tetragonal Ba2Ir3AuSn4 (P-4m2) by r²SCAN -> absorption of a small sphere in water (400 to 700 nm) 27 μm²/μm³, absorption of a small sphere in water (700 to 1350 nm) 6.1 μm²/μm³
rhombohedral Tl4La3PuS8 (R-3m) by HSE06 -> calculated band gap 2.5 eV
BaRu4As12 skutterudite by r²SCAN -> bulk modulus 131 GPa
bismuth platinate pyrochlore, interstitial H atom, in equilibrium with the phases into which the crystal would decompose by r2SCAN with HSE06 band edges -> formation energy with Fermi level at valence band top (charge +1) 0.32 eV, formation energy with Fermi level at valence band top (charge 0) 1.92 eV, formation energy with Fermi level at valence band top (charge -1) 4.13 eV
tetragonal WRh2Pt6 (P4_2/mnm) by r²SCAN (remark: metallic, and in good metals electrons carry most of the heat) -> bulk over shear modulus 2.52, longitudinal sound speed 4.73 km/s, transverse sound speed 2.41 km/s, mean sound speed 2.70 km/s, Debye temperature 326 K, minimum lattice thermal conductivity 0.88 W/(m K)
LiMn3Br8 (R-3m) by r2SCAN+U+rVV10 -> magnetisation 0.53 T, spin polarisation at Fermi level 100 %
SrGa2P2 (P63/mmc) by r²SCAN -> nearest neighbours (Ga–Ga) 2.45 Å, nearest neighbours (Ga–P) 2.45 Å, nearest neighbours (Sr–P) 3.05 Å
monoclinic K2Ca2IrO6 (C2/m) by r²SCAN -> largest spin moment within a sphere 1.21 μB